DFT results

With PBE, we obtain for Ru2B3 [P63/mmc, #194] a total spin moment per formula unit of 0.00 μB. With r2SCAN+rVV10, we obtain for Cs2V3Sn2Sb3 [R-3m] a total spin moment per formula unit of 0.13 μB.